DFT results

FeNi<sub>2</sub> [Cmmm] by EAM (force field) => unit cell volume (12 atoms) 124.7 Å³
Al<sub>2</sub>InN<sub>5</sub>Sc<sub>2</sub> [C2/m] by PET-MAD-S 1.6+D3(BJ) (machine-learned potential) => unit cell volume 204.4 Å³, number of formula units Z 2